Simulation summary

Q: What does PET-MAD-S 1.6+D3(BJ) (machine-learned potential) give for YLuV2O8 in I-4m2, No. 119?
A: The cell volume (Z = 2) is 310.3 Å³.

Q: What does DFT (r2SCAN) give for Sr3Au8 in Immm?
A: The unit cell volume (22 atoms) is 533.5 Å³.

Task: estimate the DFT-PBEsol result for Nb4Si2BC in P312, No. 149.
Answer: unit cell volume 333.2 Å³, number of atoms in the cell 24 and volume per atom 13.88 Å³

Q: What does MACE-MPA-0 (machine-learned potential) give for IrPtCu6 in P-6m2, No. 187?
A: The cell volume is 102.4 Å³ and the number of formula units Z is 1.

Q: What does r2SCAN+rVV10 give for (NH3OH)2SiF6·2H2O in C2/c?
A: The cell volume V (100 atoms) is 763.0 Å³.

Task: estimate the DFT-PBEsol result for SbFeO3 in R3c, No. 161.
Answer: cell volume (hexagonal axes) 370.3 Å³ and number of formula units Z 6

Task: estimate the PET-OMat-S+D3(BJ) (machine-learned potential) result for WMo2S2Se4 in Cm.
Answer: unit cell volume (Z = 2) 342.7 Å³

Q: What does DFT-PBE give for rock-salt MgSe in Fm-3m?
A: The volume of the conventional unit cell is 166.8 Å³ and the number of atoms in the cell is 8.

Task: estimate the DFT (r2SCAN) result for Nb8Co4SnSb3 in Cm, No. 8.
Answer: cell volume 562.3 Å³ and number of formula units Z 2

Q: What does DFT-PBEsol give for KTe3 in C2/m, No. 12?
A: The unit-cell volume is 628.5 Å³ and the number of atoms in the cell is 16.

Q: What does DFT (r2SCAN) give for K2PuTa2O7 in I4/mmm, No. 139?
A: The conventional cell volume is 344.6 Å³ and the number of atoms in the cell is 24.

Task: estimate the PET-MAD-S 1.6 (machine-learned potential) result for LaYP2 in P4/mmm, No. 123.
Answer: cell volume V 101.6 Å³ and number of formula units Z 1

Task: estimate the WC result for LiSrHfNbO6 in F-43m, No. 216.
Answer: volume of the unit cell (Z = 4) 518.1 Å³

Task: estimate the DFT-PBEsol result for Ni8AuPdSn2 in P3m1, No. 156.
Answer: conventional cell volume 153.2 Å³, number of formula units Z 1 and volume per atom 12.76 Å³

Q: What does PET-OMat-S (machine-learned potential) give for MgScCu2 in P4/mmm?
A: The volume of the unit cell is 66.29 Å³ and the number of atoms in the cell is 4.

Task: estimate the DFT-PBEsol result for PdP2 in Pa-3, No. 205.
Answer: volume of the unit cell (12 atoms) 184.6 Å³